Simulation summary

When BaEu$_{2}$ZnO$_{5}$ (space group Pnma, No. 62) is calculated with DFT (r2SCAN), the Ba-projected mean phonon frequency is 90 cm-1, the Eu-projected mean phonon frequency is 143 cm-1, the Zn-projected mean phonon frequency is 190 cm-1 and the O-projected mean phonon frequency is 338 cm-1. We ran DFT (r2SCAN) on TiFe4Ga3 (space group Pmmm) and found that its interband ε$_{2}$ at 3 eV is 14 and its interband ε$_{2}$ at 5 eV is 9.4.